Computed values

* NdCr(BO3)2 (R-3), temperature: 300: Boltzmann equation in the hybrid HSE06 (remark: without scattering by spins) average lattice thermal conductivity at 300 K (HSE06) 6.1 W/mK, lowest principal lattice thermal conductivity (LTC) at 300 K from an HSE06 phonon BTE calculation 5.06 W/mK, κ_L,max/κ_L,min at 300 K (HSE06, BTE) 1.30